Calculated properties

- Sc₆SiSe₅ (space group C2/m, No. 12), (131)-oriented surface: r2SCAN adsorption energy of whole N2 in r2SCAN -0.45 eV